When Ac5Sn2O12 in #12 is calculated with r2SCAN, the heat of formation is -3.00 eV/atom.
We ran r²SCAN+U on BaMn(PO4)F2 in #14 and found that its formation energy relative to the convex hull is 0.0 meV/atom and its density is 4.56 g/cc.
When TlGeCl2F in P21/m is calculated with r²SCAN+rVV10, the zz component of the Cl electric-field-gradient tensor in its principal axis system is 11.5 ×10²¹ V/m², the (V_xx − V_yy)/V_zz at the Cl site is 0.12, the magnitude of C_Q(Cl) is 22.7 MHz, the Cl NQR frequency ν_NQR (highest line) is 11.4 MHz, the zz component of the F electric-field-gradient tensor in its principal axis system is 11.3 ×10²¹ V/m² and the (V_xx − V_yy)/V_zz at the F site is 0.01.
When a CuAu (101)/MoSi-ended Mo3Si (001) stack is calculated with r²SCAN+rVV10, the work of separation is 2.98 J m⁻², the work of adhesion (capped at twice the metal surface energy) is 2.81 J m⁻², the wetting angle θ is 0 deg and the film–substrate separation is 2.18 angstrom.
We ran r2SCAN on ThMgCu2Si2 in P-3m1 and found that its cell volume per atom is 17.3 Å³/atom.
We ran r²SCAN+rVV10 on P4/nmm AcOBr(001) on I-42m Cu2HgSiTe4(001) and found that its work of separation is 0.387 J m⁻², its shortest interatomic distance across the interface is 2.68 angstrom and its interface dipole potential step ΔV is -0.0416 eV.
We ran dielectric-dependent PBE0 on the Ti0.8Al0.2O1.63N0.18/GaN interface (remark: a learned potential made the glass) and found that its calculated band gap of the dielectric is 4.287 eV.
We ran HSE06 on S on C's site next to S on C's site in 4H-SiC in P63mc (remark: shallow levels aren't counted) and found that its lowest charge at which the defect is stable is 0 e.